Calculated properties

According to DD-PBE0, LiNa2SbSeS3 in No. 8 has a theoretical band gap of 3.26 eV.

According to revTPSS, Mg4RuAg3 in No. 123 has a theoretical band gap of 0.00 eV.

At the HSE06 hybrid DFT level, GdAg24InAl6F48 in P1 shows a theoretical band gap of 2.81 eV.

According to r2SCAN meta-GGA, Mg2ScPd3 in No. 123 (+1.5% uniaxial strain along [110]) has a theoretical band gap of 0.00 eV.

According to HSE06 hybrid DFT, V2MnPd9 in No. 123 (on the lattice of Nb2MnPd9) has a theoretical band gap of 0.00 eV.

According to HSE06 hybrid DFT, Na2CuVF7 in No. 62 has a theoretical band gap of 2.99 eV.

At the r2SCAN meta-GGA level, K2NiF4-type calcium orthogermanate (-0.75% biaxial strain in the (100) plane) shows a theoretical band gap of 4.03 eV.

At the r2SCAN meta-GGA level, La2AlI3 in P4/nmm shows a theoretical band gap of 0.00 eV.

According to HSE06 hybrid DFT, SrLa3NiCoO8 in No. 6 has a theoretical band gap of 2.06 eV.

According to r²SCAN+SOC, Hg4AgAl3 in No. 123 has a theoretical band gap of 0.00 eV.

According to LAK, KScO2 in P4/nmm has a theoretical band gap of 4.16 eV.

According to optB88-vdW, Cu2In3Sn2 in No. 12 has a theoretical band gap of 0.00 eV.

At the HSE06 hybrid DFT level, Co2(TeO3)F2 in Pnma shows a theoretical band gap of 4.40 eV.

At the r2SCAN meta-GGA level, La3Pt2 in R-3 shows a theoretical band gap of 0.00 eV.

According to r2SCAN meta-GGA, K3Au2 in Immm has a theoretical band gap of 0.00 eV.

At the r²SCAN+rVV10 level, C5H6N4O in P21 shows a theoretical band gap of 2.24 eV.

According to r2SCAN meta-GGA, WRe2Rh3 in No. 13 has a theoretical band gap of 0.00 eV.

At the r2SCAN meta-GGA level, CoPt2Ni3Si6 in No. 99 (+1% uniaxial strain along [110], other dimensions held) shows a theoretical band gap of 0.00 eV.

According to HSE06 hybrid DFT, gallium antimonate in No. 216 has a theoretical band gap of 3.93 eV.

At the r²SCAN+rVV10 level, Pu3Sb in No. 221 shows a theoretical band gap of 0.00 eV.

According to GW (G0W0@HSE06), HgZnSSe in No. 25 has a theoretical band gap of 1.30 eV.

As measured, FeNb2O6 (Pbcn) has an optical gap of 2.08 eV (columbite, Fe2+ to Nb5+ charge-transfer transition). At the HSE06 hybrid DFT level, iron(II) niobate in No. 60 shows a theoretical band gap of 2.37 eV.

Experiment gives Ti3Au (Pm-3n) a band gap of 0 eV (A15, a metal, no gap). According to HSE06 hybrid DFT, β-Ti3Au in No. 223 has a theoretical band gap of 0.00 eV.

According to HSE06 hybrid DFT, Ni12Pd2Si7 in No. 174 has a theoretical band gap of 0.00 eV.

According to AM05, MgTiCuZn in No. 216 (+3% biaxial strain in the (110) plane) has a theoretical band gap of 0.00 eV.

According to HSE06 hybrid DFT, RbPtF6 in No. 148 (on the lattice of KPtF6) has a theoretical band gap of 0.00 eV.

According to r2SCAN meta-GGA, ScCrSi in No. 129 has a theoretical band gap of 0.00 eV.

According to LDA (VWN), Heusler TiNi2Ga has a theoretical band gap of 0.00 eV.

According to HSE06 hybrid DFT, La2Bi2TeSe in No. 99 has a theoretical band gap of 0.00 eV.

At the r2SCAN meta-GGA level, copper vanadium selenide in No. 215 shows a theoretical band gap of 0.99 eV.

At the DFT-LDA level, CsC2O2 in C2/m shows a theoretical band gap of 2.60 eV.

According to r2SCAN meta-GGA, Ti2PtAl in No. 216 has a theoretical band gap of 0.00 eV.